With OFR2, we obtain for NbVCl$_{6}$ (I4/mmm, #139) (remark: not the ground state; doubtful: it includes the strain energy of another functional's geometry) an E$_{form}$ of -1.3 eV/atom.
Calculations on Cu$_{2}$HgBr$_{2}$ClI (P1, #1) with LAK yield a calculated bandgap energy of 0.7 eV.
Calculations on Hf$_{2}$WIn (P4/mmm, #123) with r2SCAN yield a reflectance at a wavelength of 450 nm of 47 %, a reflectance at a wavelength of 550 nm of 49 %, a reflectance at a wavelength of 633 nm of 49 % and a reflectance at a wavelength of 650 nm of 49 %.
Experimentally, LaMnAsO (P4/nmm) has a band gap of 1.1 eV (ZrCuSiAs type, approximate value) and a band gap of 1.0 eV (approximate). Calculations on ZrCuSiAs-type LaMnAsO (P4/nmm) with GW (G0W0@r2SCAN) yield a calculated minimum vertical gap between the valence and conduction bands of 1.67 eV, a calculated E$_{g}$^SOC of 1.39 eV, a quasiparticle residue at the top of the valence band of 0.73 and a QP weight at the CBM of 0.70.